Calculated properties

crystal  symmetry  system  method  remark  midgap formation energy [eV]
InMg2AgSe4  Cm  Ag-site Tb, under the most favorable growth conditions for the defect  r2SCAN+rVV10 with HSE06 band edges  further charges may be stable  1.53